{"compound": "ZnSnSe2", "system": "atomically thin sheet, +1.2% biaxial strain in its plane", "method": "DFT (r2SCAN)", "mean distance to the nearest neighbour [Å]": 2.568, "height between the outermost atoms [Å]": 4.830, "shortest distance from Se to its first shell of neighbours [Å]": 2.388, "longest distance from Se to its first shell of neighbours [Å]": 2.748}
{"compound": "La4N2O3", "space_group": "C2/m", "system": "(010) surface, 7.3 Å film", "method": "hybrid DFT (HSE06)", "mean distance to the nearest neighbour [Å]": 2.252, "distance between the film's outermost nuclei [Å]": 5.341, "shortest distance between two atoms [Å]": 2.149}
{"compound": "Al3P2As", "space_group": "P63mc, hexagonal", "system": "on the lattice of Ga3P2As", "method": "DFT (r2SCAN)", "mean distance to the nearest neighbour [Å]": 2.381, "mean distance from the Al site to its 4 nearest neighbours [Å]": 2.392}
{"compound": "LaY2NO2", "space_group": "P-3m1", "system": "on the lattice of LaSc2NO2", "method": "DFT (r2SCAN)", "mean distance to the nearest neighbour [Å]": 2.301, "mean distance from the Y site to its 6 nearest neighbours [Å]": 2.278}